Computed values

Mg4P6N12Te (I-43m) by r2SCAN → electron DOS mass mde 0.45 m0, effective conduction band density of states (300 K) 7.6e+18 cm^-3, gap to the next-higher conduction band 0.33 eV, effective hole mass 2.3 m0, valence band DOS mass 4.6 m0, Nv at 300 K 2.5e+20 cm^-3
ZnAl2GeSe6 (P-4) by r2SCAN+rVV10 → cell volume per atom 24.5 Å³/atom
YbCo2Al8 (Pbam) by r2SCAN → density of states at the Fermi energy including spin-orbit interaction 0.36 per eV per atom
amorphous Mo52Zr36Co12 by r2SCAN (remark: a learned potential made the glass; this method failed its lab check) → lattice thermal conductivity κL at 300 K 0.67 W m-1 K-1
Pb3CdSe4 (R-3m) by PET-OMAD-S (machine-learned potential) → cell volume per atom 26.8 Å³/atom
Mn2GaB2 (Cmmm) by r2SCAN → d(log moment)/d(log volume) 1.51, bulk modulus −V(∂P/∂V) 127 GPa
BaAu6Si (R-3m) by r2SCAN → orbital-resolved DOS at EF for Ba 5d (eV⁻¹ per Ba atom) 0.30, orbital-resolved DOS at EF for Au 5d (eV⁻¹ per Au atom) 0.084, orbital-resolved DOS at EF for Si 3p (eV⁻¹ per Si atom) 0.62
hexagonal Cd (0001)/eulytine-type Bi4Ge3O12 (100) interface by r2SCAN+rVV10 with HSE06 band edges (remark: this method failed a lab check: a barrier's change between two metals on one substrate) → hole injection barrier 3.18 eV
InSb2S4Cl (C2/m), Sn substituting for In (Sn_In), at the allowed chemical potentials that minimize its formation energy by r2SCAN+rVV10 with HSE06 band edges → defect formation energy of the +1 charge state for EF at the valence band edge -1.11 eV, defect formation energy of the -1 charge state for EF at the valence band edge 1.92 eV
C4H6CoO6 (P2_1/c) by r2SCAN+U+rVV10 → bulk modulus 14 GPa
SrGaAsO (P6_3mc), electron carriers by HSE06 + SOC → largest ratio of power factor to scattering time at 300 K 13 ×10¹⁰ W/(m K² s), largest ratio of power factor to scattering time at 600 K 46 ×10¹⁰ W/(m K² s), largest ratio of power factor to scattering time at 900 K 89 ×10¹⁰ W/(m K² s)
Mo2CSi (P63/mmc) by HSE06 → near-Fermi-level density of states (DOS, window half-width ≈ 0.2 eV) 0.449 states/eV per atom